Compound & Space group & Method & Remark & Result \\
\hline
La3Ru2Sn3 & C2/m & MS-B86bl & - & volume of the conventional unit cell (16 atoms) 411.9 Å³ \\
Mg3YCu3 & P63/m & r²SCAN+SOC & - & cell volume (Z = 2) 258.6 Å³ \\
LaCu2Si3 & P6/mmm & MACE-MPA-0 (machine-learned potential) & - & unit cell volume (Z = 1) 100.6 Å³ \\
Mg3Te2Se & Cc & r²SCAN+rVV10 & - & cell volume V (24 atoms) 737.5 Å³ \\
LuCd4O(BO3)3 & Cm & vdW-DF2 & - & unit cell volume 457.6 Å³; number of formula units Z 2; volume per atom 12.71 Å³ \\
Ba3Mg4Sn4 & Immm & r²SCAN & - & volume of the unit cell 676.5 Å³; number of formula units Z 2 \\
Sn3Ge5O12 & R3 & r²SCAN & - & unit cell volume (hexagonal axes) 902.4 Å³; number of formula units Z 3 \\
ScCu7O12 & Im-3 & GGA-PBEsol & - & volume of the conventional unit cell (Z = 2) 370.1 Å³; volume per atom 9.251 Å³ \\
La2Fe13Si4 & R3m & GGA-PBE & - & volume of the conventional unit cell (hexagonal axes, Z = 3) 772.4 Å³ \\
Y4ScNi2BiF & I4/mcm & r²SCAN & - & volume of the conventional unit cell 801.4 Å³; number of atoms in the cell 36 \\
ScAg2GaS4 & I-4 & GGA-PBEsol & - & unit cell volume 353.3 Å³; number of formula units Z 2 \\
InGa3Te2S2 & P3m1 & vdW-DF3-opt1 & - & unit cell volume 213.3 Å³; number of formula units Z 1 \\
Ti3Cu2In3 & P-62m & GGA-PBEsol & - & volume of the conventional unit cell (8 atoms) 134.8 Å³ \\
AuCu3-type uranium trialuminide & - & HSE & not the ground state & volume of the conventional unit cell 79.64 Å³; number of atoms in the cell 4 \\
Zr4C3O & Cmmm & r²SCAN & - & cell volume V 205.3 Å³; number of formula units Z 2 \\
SnO(SeO3) & Pc & r²SCAN+rVV10 & - & cell volume V 151.2 Å³; number of formula units Z 2 \\